DFT results

Crystal & Space group & System & Method & Result \\
\hline
SnLiF₅ & C2/c & - & r2SCAN & elastic stiffness constant C46 4.3 GPa \\
CuAg₂PO₄ & P1 & - & r2SCAN & εs 10 \\
La₂Sr₃N₄ & C2/m & - & r2SCAN & avg. Bader vol. (Sr) 19.5 Å^3; avg. Bader vol. (La) 27.1 Å^3; avg. Bader vol. (N) 20.5 Å^3 \\
SiO₂(110) (I4̄2d) with a ZrO₂(100) (Pca2₁) overlayer & - & - & r2SCAN+rVV10 & shortest nearest-neighbor distance across the interface 1.63 angstrom; interfacial dipole shift -1.11 eV \\
FeRuSrB₂ & I4̄m2 & - & PBEsol & bulk modulus B0 65 GPa \\
GaRuU(101̄0) surface & P6̄2m & 11.6 Å film & PBEsol & work function φ 3.5 eV \\
TbOF & Cmme & - & WC & max. atomic spin moment ms 5.906 μB \\
SnLaTe & I4/mmm & - & r2SCAN+rVV10 & reflectivity at 450 nm 40 %; reflectivity at 550 nm 29 %; reflectivity at 633 nm 38 %; reflectivity at 650 nm 39 % \\
K₂CsSb₂Br₉ & P3̄m1 & - & r2SCAN+rVV10 & CBM effective mass 0.43 mₑ \\
Cu₃Rh & Pmm2 & - & HSE06 & near-Fermi-level density of states (DOS, window half-width ≈ 0.2 eV) 0.488 states/eV per atom \\
AuNi₂Fe & R3̄m & -0.75% biaxial strain in the (0001) plane & PBEsol+DMFT & largest lasting magnetic moment of any d shell in the paramagnetic regime 2.523 μB; instantaneous d-shell moment (maximum over sites) 2.755 μB \\
orthorhombic antimony triselenide & - & conduction-band electrons & HSE06+SOC & Seebeck coefficient at 300 K and a carrier concentration of 1e+18 cm⁻³ -500 μV/K; Seebeck coefficient at 300 K and a carrier concentration of 1e+19 cm⁻³ -304 μV/K; Seebeck coefficient at 300 K and a carrier concentration of 1e+20 cm⁻³ -125 μV/K; Seebeck coefficient at 300 K and a carrier concentration of 1e+21 cm⁻³ -22 μV/K \\
YF₃ (yttrium trifluoride) & P6₃/m & interstitial H & r2SCAN with HSE06 band edges & number of singly occupied orbitals in the +1 charge state 0.00; number of singly occupied orbitals in the 0 charge state 1; number of singly occupied orbitals in the -1 charge state 0.00 \\
GaInPt & Pnma & - & r2SCAN & interband ε2 at 3 eV 11; interband ε2 at 5 eV 4.2 \\
SnH₄ (tin tetrahydride) & C2/c & at 3 GPa & optPBE-vdW & atomic volume 12 A^3/atom \\
Ti₃PbO₇ & P2₁/m & interstitial H & DD-RSH-CAM & (+1/0) charge transition level above the VBM 3.24 eV; acceptor ionization energy (0/-1) 3.75 eV \\